First-principles data

Task: estimate the r2SCAN+U result for CsNi2F6 (Fd-3m).
Answer: energy above hull 0.0 meV/atom, states at Fermi level 0.16 per eV per atom, unenhanced Sommerfeld coefficient 3.42 mJ/(mol K²) and density 4.62 g/cm³

Q: What does PBEsol+DMFT give for MgYRh2Ge2 (P-3m1)?
A: The electronic heat capacity coefficient γ is 6.900 mJ/(mol K²).

Q: What does r2SCAN meta-GGA give for Mg₂Ga₃ (P4/mbm, tetragonal)?
A: The energy above hull is 59 meV/atom, the cohesive energy is 2.49 eV/atom, the states at Fermi level is 0.33 per eV per atom, the unenhanced Sommerfeld coefficient is 3.90 mJ/(mol K²) and the density is 4.52 g/cm³.

Task: estimate the DFT (PBEsol) result for MgGe₂ (R3̄m, rhombohedral).
Answer: lowest optical phonon at the zone centre (negative if imaginary) 159.5 cm⁻¹, mean linear thermal expansion coefficient at 300 K 16.51 10⁻⁶/K, mean Grüneisen parameter at 300 K 1.448, heat capacity at constant pressure at 300 K 72.99 J/(mol K) and entropy at 298.15 K 107.64 J/(mol K)

Task: estimate the r2SCAN meta-GGA result for Y₃Au₃Zn₈ (C2/m, monoclinic).
Answer: energy above hull 4 meV/atom, cohesive energy 2.99 eV/atom, states at Fermi level 0.46 per eV per atom, unenhanced Sommerfeld coefficient 15.1 mJ/(mol K²), density 9.05 g/cm³ and formation energy with spin-orbit coupling -0.549 eV/atom

Task: estimate the r2SCAN+rVV10 result for BaCaMgAs₂ (Cmc2₁, orthorhombic).
Answer: isochoric heat capacity (50 K) 42.5 J/(mol K), isochoric heat capacity (100 K) 84.0 J/(mol K), isochoric heat capacity (200 K) 111.0 J/(mol K), isochoric heat capacity (298 K) 118.0 J/(mol K), isochoric heat capacity (600 K) 123.0 J/(mol K) and isochoric heat capacity (1000 K) 124.0 J/(mol K)

Measurements on MoC (phase not stated) find a standard entropy of 34.309 J/(mol K) (298 K).
Task: estimate the r2SCAN, harmonic result for γ-MoC (P6̄m2, hexagonal).
Answer: vibrational entropy at 298 K by r2SCAN 26.6 J/(mol K), highest phonon at Γ without the LO shift by r2SCAN 605 cm⁻¹, most imaginary phonon (negative, or 0 if there is none) by r2SCAN 0 cm⁻¹, lowest optical phonon at Γ (negative if imaginary) by r2SCAN 514 cm⁻¹, mean phonon frequency by r2SCAN 436 cm⁻¹ and zero-point energy by r2SCAN 81.2 meV per atom

Q: What does r2SCAN+rVV10 give for Au3Sb2Te2 (P-1)?
A: The energy above hull is 102 meV/atom, the cohesive energy is 3.15 eV/atom, the states at Fermi level is 0.29 per eV per atom, the unenhanced Sommerfeld coefficient is 4.76 mJ/(mol K²), the density is 9.68 g/cm³ and the formation energy with spin-orbit coupling is 0.005 eV/atom.

Task: estimate the r2SCAN meta-GGA result for Rh₃SiB (P2₁/m, monoclinic).
Answer: energy above hull 64 meV/atom, cohesive energy 6.00 eV/atom, states at Fermi level 0.51 per eV per atom, unenhanced Sommerfeld coefficient 6.05 mJ/(mol K²) and density 9.61 g/cm³

Task: estimate the r2SCAN meta-GGA result for NbNi₅ (F4̄3m, cubic).
Answer: energy above hull 11 meV/atom, cohesive energy 5.13 eV/atom, states at Fermi level 0.59 per eV per atom, unenhanced Sommerfeld coefficient 8.40 mJ/(mol K²) and density 9.21 g/cm³

Q: What does PBEsol+DMFT give for Pd₃Te₂ (Cmcm, orthorhombic)?
A: The electronic heat capacity coefficient γ is 8.380 mJ/(mol K²).

Task: estimate the r2SCAN meta-GGA result for BiAl(BO₃)₂ (C2, monoclinic).
Answer: isochoric heat capacity (50 K) 34 J/(mol K), isochoric heat capacity (100 K) 72 J/(mol K), isochoric heat capacity (200 K) 120 J/(mol K), isochoric heat capacity (298 K) 154 J/(mol K), isochoric heat capacity (600 K) 208 J/(mol K) and isochoric heat capacity (1000 K) 232 J/(mol K)